Calculated properties

compound & space group & functional & result \\
\hline
Sr2PtGe3 & Fmmm & DFT (r2SCAN) & mean atoms-in-molecules (AIM) charge on Sr 1.42 e; mean atoms-in-molecules (AIM) charge on Pt -1.29 e; mean atoms-in-molecules (AIM) charge on Ge -0.52 e \\
Sn13Rh4Sm3 & Pm-3n, cubic & DFT (r2SCAN) & mean atoms-in-molecules (AIM) charge on Sm 1.52 e; mean atoms-in-molecules (AIM) charge on Rh -1.05 e; mean atoms-in-molecules (AIM) charge on Sn -0.03 e \\
LaInP2O8 & P-3, trigonal & DFT (r2SCAN) & mean atoms-in-molecules (AIM) charge on La 2.31 e; mean atoms-in-molecules (AIM) charge on In 2.14 e; mean atoms-in-molecules (AIM) charge on P 3.89 e; mean atoms-in-molecules (AIM) charge on O -1.53 e \\
BiMnCs & P4/nmm, tetragonal & r²SCAN+rVV10 & mean atoms-in-molecules (AIM) charge on Cs 0.66 e; mean atoms-in-molecules (AIM) charge on Mn 0.65 e; mean atoms-in-molecules (AIM) charge on Bi -1.31 e \\
La11Cu4Si6 & C2/m & DFT (r2SCAN) & mean atoms-in-molecules (AIM) charge on La 1.22 e; mean atoms-in-molecules (AIM) charge on Cu -0.77 e; mean atoms-in-molecules (AIM) charge on Si -1.73 e \\
LiSbSiO5 & C2/c, monoclinic & DFT (r2SCAN) & mean atoms-in-molecules (AIM) charge on Li 0.91 e; mean atoms-in-molecules (AIM) charge on Sb 3.23 e; mean atoms-in-molecules (AIM) charge on Si 3.33 e; mean atoms-in-molecules (AIM) charge on O -1.49 e \\
Nb & P-1, triclinic & DFT (r2SCAN) & mean atoms-in-molecules (AIM) charge on Nb 0.00 e \\
BiIn2Au2 & Cmc21, orthorhombic & DFT (r2SCAN) & mean atoms-in-molecules (AIM) charge on Au -0.72 e; mean atoms-in-molecules (AIM) charge on In 0.55 e; mean atoms-in-molecules (AIM) charge on Bi 0.33 e \\
Sr3SeF3 & R-3, rhombohedral & DFT (r2SCAN) & mean atoms-in-molecules (AIM) charge on Sr 1.54 e; mean atoms-in-molecules (AIM) charge on Se -1.51 e; mean atoms-in-molecules (AIM) charge on F -0.89 e \\
Al4Cu7Mn & P-1, triclinic & DFT (r2SCAN) & mean atoms-in-molecules (AIM) charge on Mn 0.23 e; mean atoms-in-molecules (AIM) charge on Cu -0.77 e; mean atoms-in-molecules (AIM) charge on Al 1.29 e \\
AgTa3 & Cmmm, orthorhombic & DFT (r2SCAN) & mean atoms-in-molecules (AIM) charge on Ta 0.19 e; mean atoms-in-molecules (AIM) charge on Ag -0.56 e \\
C9H7BrN2O & P21/c, monoclinic & r²SCAN+rVV10 & mean atoms-in-molecules (AIM) charge on C 0.36 e; mean atoms-in-molecules (AIM) charge on H 0.08 e; mean atoms-in-molecules (AIM) charge on O -1.19 e; mean atoms-in-molecules (AIM) charge on N -1.27 e; mean atoms-in-molecules (AIM) charge on Br -0.06 e \\
Zn3Pt2RhZr3 & P-62m, hexagonal & DFT (r2SCAN) & mean atoms-in-molecules (AIM) charge on Zr 1.70 e; mean atoms-in-molecules (AIM) charge on Rh -1.14 e; mean atoms-in-molecules (AIM) charge on Pt -1.89 e; mean atoms-in-molecules (AIM) charge on Zn -0.07 e \\
C15H11ClO4 & P21 & r²SCAN+rVV10 & mean atoms-in-molecules (AIM) charge on C 0.23 e; mean atoms-in-molecules (AIM) charge on H 0.14 e; mean atoms-in-molecules (AIM) charge on O -1.20 e; mean atoms-in-molecules (AIM) charge on Cl -0.23 e \\
Cs2Y2Te3Se & P3m1 & r²SCAN+rVV10 & mean atoms-in-molecules (AIM) charge on Cs 0.75 e; mean atoms-in-molecules (AIM) charge on Y 1.91 e; mean atoms-in-molecules (AIM) charge on Te -1.31 e; mean atoms-in-molecules (AIM) charge on Se -1.40 e \\
Ga5Ni6Mg & Cmmm, orthorhombic & DFT (r2SCAN) & mean atoms-in-molecules (AIM) charge on Mg 1.60 e; mean atoms-in-molecules (AIM) charge on Ni -0.47 e; mean atoms-in-molecules (AIM) charge on Ga 0.24 e \\
Lu5Si3O & I4/mcm, tetragonal & DFT (r2SCAN) & mean atoms-in-molecules (AIM) charge on Lu 1.55 e; mean atoms-in-molecules (AIM) charge on Si -2.10 e; mean atoms-in-molecules (AIM) charge on O -1.46 e \\
RuNiNb & Amm2, orthorhombic & DFT (r2SCAN) & mean atoms-in-molecules (AIM) charge on Nb 1.17 e; mean atoms-in-molecules (AIM) charge on Ni -0.46 e; mean atoms-in-molecules (AIM) charge on Ru -0.71 e \\
WTaO6 & Fm-3m, cubic & DFT (r2SCAN) & mean atoms-in-molecules (AIM) charge on Ta 3.11 e; mean atoms-in-molecules (AIM) charge on W 3.26 e; mean atoms-in-molecules (AIM) charge on O -1.06 e \\
C7HClKNO4 & P21/c, monoclinic & r²SCAN+rVV10 & mean atoms-in-molecules (AIM) charge on K 0.90 e; mean atoms-in-molecules (AIM) charge on C 0.68 e; mean atoms-in-molecules (AIM) charge on O -1.20 e; mean atoms-in-molecules (AIM) charge on N -1.32 e; mean atoms-in-molecules (AIM) charge on H 0.67 e; mean atoms-in-molecules (AIM) charge on Cl -0.20 e \\
C10H16O & P21, monoclinic & r²SCAN+rVV10 & mean atoms-in-molecules (AIM) charge on C 0.10 e; mean atoms-in-molecules (AIM) charge on H 0.02 e; mean atoms-in-molecules (AIM) charge on O -1.22 e \\
PdRhRuNb & Pmmm, orthorhombic & DFT (r2SCAN) & mean atoms-in-molecules (AIM) charge on Nb 1.44 e; mean atoms-in-molecules (AIM) charge on Ru -0.36 e; mean atoms-in-molecules (AIM) charge on Rh -0.54 e; mean atoms-in-molecules (AIM) charge on Pd -0.54 e \\
Y3RuPt2 & Cmmm & DFT (r2SCAN) & mean atoms-in-molecules (AIM) charge on Y 1.67 e; mean atoms-in-molecules (AIM) charge on Ru -1.53 e; mean atoms-in-molecules (AIM) charge on Pt -1.75 e \\
ErHCl & R-3m & r²SCAN+rVV10 & mean atoms-in-molecules (AIM) charge on Er 1.63 e; mean atoms-in-molecules (AIM) charge on H -0.87 e; mean atoms-in-molecules (AIM) charge on Cl -0.75 e \\
InNi4La2Sb3 & P-4m2, tetragonal & DFT (r2SCAN) & mean atoms-in-molecules (AIM) charge on La 1.53 e; mean atoms-in-molecules (AIM) charge on Ni -0.45 e; mean atoms-in-molecules (AIM) charge on In 0.10 e; mean atoms-in-molecules (AIM) charge on Sb -0.46 e \\
ScTiAu4Ga2 & P4/mmm & DFT (r2SCAN) & mean atoms-in-molecules (AIM) charge on Sc 1.65 e; mean atoms-in-molecules (AIM) charge on Ti 1.55 e; mean atoms-in-molecules (AIM) charge on Au -1.02 e; mean atoms-in-molecules (AIM) charge on Ga 0.44 e \\
Fe5Mn5Si2C2 & Cmcm, orthorhombic & DFT (r2SCAN) & mean atoms-in-molecules (AIM) charge on Mn 0.51 e; mean atoms-in-molecules (AIM) charge on Fe 0.21 e; mean atoms-in-molecules (AIM) charge on Si -0.45 e; mean atoms-in-molecules (AIM) charge on C -1.35 e \\
Al7Cu2YLa2 & R-3m, rhombohedral & DFT (r2SCAN) & mean atoms-in-molecules (AIM) charge on La 1.06 e; mean atoms-in-molecules (AIM) charge on Y 1.63 e; mean atoms-in-molecules (AIM) charge on Cu -1.94 e; mean atoms-in-molecules (AIM) charge on Al 0.02 e \\
AuTm2 & Pnma, orthorhombic & DFT (r2SCAN) & mean atoms-in-molecules (AIM) charge on Tm 1.39 e; mean atoms-in-molecules (AIM) charge on Au -2.78 e \\
Ga2InZnBa & Imm2, orthorhombic & DFT (r2SCAN) & mean atoms-in-molecules (AIM) charge on Ba 1.21 e; mean atoms-in-molecules (AIM) charge on Zn -0.29 e; mean atoms-in-molecules (AIM) charge on In -0.14 e; mean atoms-in-molecules (AIM) charge on Ga -0.39 e \\
Tl2K2S3 & C2/m, monoclinic & r²SCAN+rVV10 & mean atoms-in-molecules (AIM) charge on K 0.82 e; mean atoms-in-molecules (AIM) charge on Tl 0.64 e; mean atoms-in-molecules (AIM) charge on S -0.97 e \\
YAtCl2 & C2/m, monoclinic & r²SCAN+rVV10 & mean atoms-in-molecules (AIM) charge on Y 2.09 e; mean atoms-in-molecules (AIM) charge on At -0.60 e; mean atoms-in-molecules (AIM) charge on Cl -0.74 e \\